CaBiO2(NO3) in Imm2 by r2SCAN+rVV10 => conventional cell volume (Z = 2) 232.2 Å³
AlBNSb in P3m1 by r2SCAN+rVV10 => unit cell volume 178.2 Å³, number of formula units Z 3
V2Ba2O7 in C2/m by PBEsol => cell volume (Z = 2) 397.1 Å³
ZnSrF4 in I4_1/a by CHGNet 0.3.0 (machine-learned potential) => unit cell volume 360.4 Å³, number of atoms in the cell 24, volume per atom 15.02 Å³
CdSm2Ge2 in P4/mbm by PBE => cell volume V 237.6 Å³, number of atoms in the cell 10
Rb2TeI6 in I4/m by r2SCAN+rVV10 => unit cell volume 766.8 Å³, number of formula units Z 2
NiSi2 in I4/mcm by MACE-MPA-0 (machine-learned potential) => unit-cell volume (Z = 4) 151.7 Å³
AgCu2Sn in P-6m2 by LDA => volume of the unit cell 67.74 Å³, number of formula units Z 1
Cu2Nb2B in P2_1/m by r2SCAN => cell volume 1035 Å³, number of atoms in the cell 80
body-centered cubic K by PBEsol => cell volume 141.5 Å³, number of atoms in the cell 2
SnCa2O4 in Pnma by PBEsol => cell volume V (28 atoms) 432.3 Å³
TaWMo4CoIr in Pmm2 by PBEsol => conventional cell volume 119.7 Å³, number of atoms in the cell 8
Ta2Li2Se3S in P3m1 by MS-B86bl => cell volume V (8 atoms) 140.1 Å³
AgEuAs in P6_3/mmc by r2SCAN => unit cell volume 142.0 Å³, number of atoms in the cell 6
GaCuSSe in Cc by PBE => volume of the unit cell 333.8 Å³, number of formula units Z 4
Al2InPAs2 in I-4m2 by PET-MAD-S 1.6 (machine-learned potential) => volume of the unit cell (12 atoms) 285.3 Å³, volume per atom 23.77 Å³
TaWSe3Te in P3m1 by r2SCAN+rVV10 => unit cell volume 136.8 Å³, number of atoms in the cell 6
TaHf2Si2Ge in Cmmm by r2SCAN+SOC => cell volume 205.4 Å³, number of formula units Z 2
AlWGe in I4mm by r2SCAN => cell volume (Z = 2) 89.94 Å³
Ni5Pd4PtFe2 in Pm by PBEsol => volume of the conventional unit cell 149.9 Å³, number of atoms in the cell 12
InCu5Ge in P4/mmm by r2SCAN => volume of the unit cell (Z = 1) 99.72 Å³
Cu2GeTeI2 in P3m1 by r2SCAN+rVV10 => unit cell volume 167.5 Å³, number of formula units Z 1
YCr4Al8 in I4/mmm by PBE => unit cell volume (Z = 2) 412.6 Å³
BaAs2 in C2/c by HSE06 => cell volume 343.3 Å³, number of atoms in the cell 12
Fe6SiP in P4/mmm by PBE => unit cell volume 86.40 Å³, number of formula units Z 1
1T-PtS2 in P-3m1 by SCAN+rVV10 => cell volume V 56.62 Å³, number of formula units Z 1
Na2Br3 in R-3c by PBEsol => unit cell volume (hexagonal axes) 837.1 Å³, number of formula units Z 6
CdRbP in P4/nmm by TM => volume of the conventional unit cell 160.2 Å³, number of atoms in the cell 6
InB4NAs4 in R3m by r2SCAN => cell volume V (hexagonal axes) 425.6 Å³, number of atoms in the cell 30
NiCoFe2 in P4/mmm by PET-OMat-S (machine-learned potential) (remark: doubtful: it relaxed to a cell whose proportions differ from the given one's by over 8%) => unit cell volume 45.50 Å³, number of atoms in the cell 4
CuAu-ordered GaInSb2 by PET-MAD-S 1.6+D3(BJ) (machine-learned potential) => volume of the conventional unit cell 125.5 Å³, number of atoms in the cell 4
SiO2 in P6_322 by rigid-ion Morse (force field) (remark: doubtful) => cell volume (Z = 4) 204.1 Å³